tetragonal Bi₂Ba₅OSe (P4/mmm, No. 123) / DFT-HSE06 / ε_inf 7.62 / index of refraction 2.76 / optical anisotropy Δn 0.108 / R (below Eg) 0.219 / αel 55.4 Å³ per formula unit
triclinic C₆H₁₂CaO₁₄P₂ (P1̄, No. 2) / r2SCAN+rVV10 shifted to the HSE06 gap / refractive index at 589 nm at 34° to the c axis 1.52 / index of refraction at 589 nm along a principal axis tilted 39° from a 1.60 / refractive index at 589 nm for light polarized at 17° to b 1.78
monoclinic MgAgLaTe₃ (P2₁/m, No. 11), temperature: 300 K / r2SCAN+rVV10 / lattice contribution to the thermal conductivity along a within one grain of size 100 nm 0.58 W/m·K / κL along b in a single 100 nm grain 1.1 W/m·K / lattice thermal conductivity along the c axis within a single 100 nm grain 0.53 W/m·K
cubic PtLaSb (F4̄3m, No. 216) / DFT (LDA) / lowest ω_opt(Γ) (< 0 if imaginary) 94.04 cm⁻¹
rhombohedral krypton (R3̄m, No. 166) / MACE-MPA-0+D3(BJ) (machine-learned potential) / structural energy difference ΔE relative to the hcp phase -0.32 meV per atom
tetragonal CuK₂AsS₄ (I4̄, No. 82), (100) surface plane / DFT-r2SCAN / surface energy γ 0.2 J/m^2
tetragonal NiCo₇ (I4/mmm, No. 139) / DFT-PBEsol (remark: doubtful: it relaxed to a cell whose proportions differ from the given one's by over 8%) / volume per atom 11 Å³/atom
monoclinic Au₃BiO₆ (C2/m, No. 12), temperature: 600 K / DFT-r2SCAN / median heat-carrier speed in the most thermally conductive direction 1.9 km/s / median lifetime of phonons carrying heat along the best-conducting direction 2.1 ps
monoclinic IrRu₂La₆ (C2/m, No. 12) / DFT-r2SCAN / main component Vzz of the EFG tensor at Ru 12.5 ×10²¹ V/m² / EFG asymmetry (Ru) 0.20 / Ru quadrupolar coupling constant CQ (absolute value) 139 MHz / highest nuclear quadrupole resonance frequency of ruthenium 41.2 MHz
rhombohedral Pd₃Sr₂O₈ (R3̄m, No. 166), hole carriers / HSE06 + spin-orbit coupling / thermopower at 300 K for a doping level of 1e+18 cm⁻³ 642 μV/K / thermopower at 300 K for a doping level of 1e+19 cm⁻³ 444 μV/K / thermopower at 300 K for a doping level of 1e+20 cm⁻³ 250 μV/K / thermopower at 300 K for a doping level of 1e+21 cm⁻³ 86 μV/K
rhombohedral GaZn₂Ag (R3m, No. 160) / DFT-HSE06 / volume per atom 16 Å³/atom
tetragonal GaNi₂ (I4/mcm, No. 140), under 8 GPa / DFT-HSE06 / theoretical energy gap 0.0 eV
orthorhombic V₄NbGe (Cmmm, No. 65) / DFT-r2SCAN / volume per atom 14 Å³/atom
rhombohedral BiY₂S (R3̄m, No. 166) / r2SCAN+rVV10 / N(EF) 0.42 per eV per atom
Ca3HfTiO7 (I4mm) / DFT-r2SCAN / average electron effective mass 0.71 mₑ
tetragonal Ru₃CrTi₄ (P4/mmm, No. 123) / DFT-r2SCAN / normalized volume derivative of the magnetic moment, (V/M)(dM/dV) 2.86 / B 194 GPa
orthorhombic Rh₈Ca₃B₆ (Fmmm, No. 69), hole carriers / r2SCAN + spin-orbit coupling (remark: The undoped crystal's own electrons and holes change the coefficient by 10 μV/K or more up to 10²¹ per cm³ at 300 K, up to 10²¹ at 600 K and up to 10²¹ at 900 K, and the second set's often at heavier doping and lower temperature too. Those values, of which some even have their sign reversed, hang on the overlap, and on giving electrons and holes the same relaxation time. r2SCAN can close a real gap) / thermopower at 300 K for a doping level of 1e+18 cm⁻³ 0 μV/K / thermopower at 300 K for a doping level of 1e+19 cm⁻³ 0 μV/K / thermopower at 300 K for a doping level of 1e+20 cm⁻³ 0 μV/K / thermopower at 300 K for a doping level of 1e+21 cm⁻³ -1 μV/K
Mo2SbAs3O12 (Pm), temperature: 900, bands: hse06, carriers: electrons, doping: 19 / AMSET without the carriers' screening of phonons (r2SCAN's bands fitted to HSE06's, without spin-orbit coupling) / S (AMSET, ne = 10¹⁹ cm⁻³, T = 900 K) -501 μV/K / maximum n-type power factor at 900 K (AMSET) 2.6 μW/(cm K²) / AMSET-calculated best-axis power factor (PF) at 900 K, maximized over electron concentration 4.5 μW/(cm K²) / best-to-worst-axis S²σ ratio at 900 K from AMSET, at the electron concentration that maximizes the best-axis S²σ 158.0 / peak n-type ZT at 900 K with an assumed lattice thermal conductivity 0.21
cubic Zn₂Pu (Fd3̄m, No. 227) / DFT-r2SCAN / distance between nearest zinc atoms 2.71 angstrom / minimum Pu–Zn interatomic distance 3.18 angstrom
monoclinic RuCo₅La₁₂ (C2/m, No. 12), 99Ru Mössbauer resonance / r2SCAN+rVV10 / isomer shift at Ru nuclei with respect to a metallic Ru absorber 0.42 mm/s / quadrupolar coupling constant at the Ru nucleus -0.14 mm/s / main component Vzz of the EFG tensor at Ru -1.87 ×10²¹ V/m² / EFG asymmetry (Ru) 0.13
monoclinic Sn₃CoLa₃ (C2/m, No. 12) / DFT-r2SCAN / E_f -0.7 eV per atom
orthorhombic Th₃B₂N₃ (Cmmm, No. 65) / DFT-r2SCAN / minimum B–N interatomic distance 1.51 angstrom / minimum Th–N interatomic distance 2.43 angstrom
tetragonal Ti₃Bi₂La₂O₁₂ (I4/mmm, No. 139) / DFT-HSE06 / E_f -2.8 eV per atom
orthorhombic CdSmCsTe₃ (Cmcm, No. 63) / r2SCAN+rVV10 / Cd a-axis RMS displacement at 298 K 0.129 angstrom / root-mean-square displacement of cadmium atoms along b at 298 K 0.155 angstrom / root-mean-square displacement of cadmium along the c axis at 298 K 0.120 angstrom / Te a-axis RMS displacement at 298 K 0.115 angstrom / root-mean-square displacement of tellurium atoms along b at 298 K 0.128 angstrom / root-mean-square displacement of tellurium along the c axis at 298 K 0.118 angstrom
MgCd3SeTe3 (Amm2) / DFT-r2SCAN / volume per atom 33 Å³/atom
LaMg9Ni3 (C2/m) / DFT-r2SCAN / average Bader volume per La atom 27.2 Å^3 / average Bader volume per Mg atom 10.3 Å^3 / average Bader volume per Ni atom 44.1 Å^3
HgTe₀.₃₇₁S₀.₆₂₉ (F4̄3m, No. 216), chemically disordered alloy / DFT-HSE06 / theoretical band gap in the presence of spin-orbit coupling 0.00 eV / theoretical bandgap bowing coefficient b 0.36 eV
non-crystalline hafnium yttrium aluminum titanium oxide (Hf₀.₅₄Y₀.₂₄Al₀.₁₁Ti₀.₁₁O₁.₈₂₅) / r2SCAN+rVV10 (remark: a learned potential made the glass) / Born effective charge averaged over Al atoms 3.00 e / Born effective charge averaged over Hf atoms 4.92 e / Born effective charge averaged over O atoms -2.42 e / Born effective charge averaged over Ti atoms 4.61 e / Born effective charge averaged over Y atoms 3.90 e
tetragonal BiGa₂Pt₂ (I4/mmm, No. 139) / DFT-r2SCAN / N(EF) 0.41 per eV per atom
tetragonal Pd₈Ru (I4/mmm, No. 139) / DFT-r2SCAN / bulk resistivity times mean free path along the axis where the product is largest 9.49 ×10⁻¹⁶ Ω m² / transport spin polarisation 34 %
Ti₆O(101̄0) deposited on hexagonal GaN(101̄0) / r2SCAN+rVV10 / d_min (film–substrate) 1.93 angstrom / interface dipole potential step ΔV -0.588 eV
rhombohedral BiInRb₂Br₆ (R3, No. 146) / DFT-HSE06 / E_f -1.3 eV per atom